Calculated properties

formula & symmetry & functional & result \\
\hline
Nb$_{5}$CN$_{4}$ & R$\bar{3}$m, No. 166 & GGA-PBEsol & conventional cell volume (hexagonal axes) 318.8 Å³; number of formula units Z 3 \\
CaC$_{4}$O$_{4}$ & I4$_{1}$/amd, No. 141 & GGA-PBEsol & conventional cell volume (36 atoms) 484.7 Å³; volume per atom 13.46 Å³ \\
CaAu$_{2}$O$_{4}$ & I4$_{1}$/a, No. 88 & r²SCAN & conventional cell volume (Z = 4) 364.0 Å³; volume per atom 13.00 Å³ \\
Hf$_{4}$RuPt$_{6}$Ga$_{6}$ & Im$\bar{3}$m, No. 229 & r²SCAN & conventional cell volume (34 atoms) 551.5 Å³ \\
Ge$_{3}$Si$_{2}$C$_{3}$ & Fmm2, No. 42 & r²SCAN & conventional cell volume 428.0 Å³; number of atoms in the cell 32; volume per atom 13.37 Å³ \\
Cs$_{7}$CrAs$_{4}$ & Pmn2$_{1}$, No. 31 & GGA-PBE & conventional cell volume 1270 Å³; number of atoms in the cell 24 \\
K2SbNbO6 & Pmm2 & GGA-PBEsol & conventional cell volume 126.3 Å³; number of formula units Z 1; volume per atom 12.63 Å³ \\
Ti$_{3}$SnSe$_{8}$ & P$\bar{3}$m1, No. 164 & DFT-LDA & conventional cell volume 259.4 Å³; number of atoms in the cell 12; volume per atom 21.62 Å³ \\
BaGa$_{2}$ZrO$_{6}$ & R32, No. 155 & MACE-MPA-0 (machine-learned potential) & conventional cell volume (hexagonal axes) 363.6 Å³; number of formula units Z 3 \\
InTaO$_{4}$ & P$\bar{4}$m2, No. 115 & MACE-MPA-0 (machine-learned potential) & conventional cell volume 69.53 Å³; number of formula units Z 1 \\
MgCdSe2 & R3m & PET-OMAD-S (machine-learned potential) & conventional cell volume (hexagonal axes) 651.9 Å³; number of formula units Z 6; volume per atom 27.16 Å³ \\
In$_{4}$Ga$_{4}$As$_{3}$Sb$_{5}$ & Pmm2, No. 25 & GGA-PBEsol & conventional cell volume (16 atoms) 466.8 Å³ \\
Ra$_{2}$LaTaO$_{6}$ & I4/m, No. 87 & HSE & conventional cell volume 332.6 Å³; number of atoms in the cell 20 \\
Al$_{5}$N$_{2}$PAs$_{2}$ & Imm2, No. 44 & GGA-PBEsol & conventional cell volume 325.4 Å³; number of formula units Z 2 \\
V$_{3}$S$_{4}$Se$_{2}$ & P$\bar{3}$m1, No. 164 & PBE+D3(BJ) & conventional cell volume 152.6 Å³; number of formula units Z 1; volume per atom 16.96 Å³ \\
Al$_{3}$P$_{2}$Sb & P3m1, No. 156 & PET-MAD-S 1.6 (machine-learned potential) & conventional cell volume (6 atoms) 139.6 Å³ \\
NiPbCl$_{6}$ & R$\bar{3}$, No. 148 & GGA-PBEsol & conventional cell volume (hexagonal axes) 555.8 Å³; number of atoms in the cell 24 \\
Al$_{2}$GaP$_{2}$As & Imm2, No. 44 & GGA-PBEsol & conventional cell volume (Z = 2) 253.8 Å³; volume per atom 21.15 Å³ \\
AgCuCl$_{2}$ & P$\bar{4}$m2, No. 115 & PBE+D3(BJ) & conventional cell volume 77.87 Å³; number of formula units Z 1 \\
Ga$_{2}$Al$_{2}$NSb$_{3}$ & Cm, No. 8 & PET-OMat-S (machine-learned potential) & conventional cell volume 380.7 Å³; number of formula units Z 2 \\
YCuAs$_{2}$ & I4/mmm, No. 139 & r²SCAN & conventional cell volume (Z = 4) 300.0 Å³ \\
Hf$_{2}$TaC$_{2}$N & P3m1, No. 156 & r²SCAN & conventional cell volume 70.67 Å³; number of atoms in the cell 6 \\
ZrTa5C2 & P21/m & r²SCAN & conventional cell volume (16 atoms) 249.3 Å³ \\
Ba$_{2}$TiRuO$_{6}$ & Fm$\bar{3}$m, No. 225 & GGA-PBE & conventional cell volume (Z = 4) 523.5 Å³ \\
ScMoN$_{3}$ & Ama2, No. 40 & PET-MAD-S 1.6 (machine-learned potential) & conventional cell volume 263.6 Å³; number of atoms in the cell 20; volume per atom 13.18 Å³ \\
Cs$_{4}$SnCl$_{6}$ & R$\bar{3}$c, No. 167 & r²SCAN & conventional cell volume (hexagonal axes, Z = 6) 2518 Å³ \\
C12H10N2O4S & P-1 & r²SCAN+rVV10 & conventional cell volume 567.8 Å³; number of formula units Z 2 \\
AgCrTe$_{2}$ & R$\bar{3}$m, No. 166 & MACE-MPA-0 (machine-learned potential) & conventional cell volume (hexagonal axes) 341.3 Å³; number of atoms in the cell 12 \\
CsHgTlCl$_{6}$ & P312, No. 149 & PET-OMAD-S (machine-learned potential) & conventional cell volume (Z = 1) 309.1 Å³ \\
ordered Mg$_{0.5}$Zn$_{0.5}$Se & Pmc2$_{1}$, No. 26 & HSE & conventional cell volume (8 atoms) 198.3 Å³ \\
FeF$_{3}$ & C2, No. 5 & r²SCAN+U & conventional cell volume 1708 Å³; number of atoms in the cell 128 \\
C15 HfNi2 & Fd-3m & PW91 & conventional cell volume 332.6 Å³; number of atoms in the cell 24 \\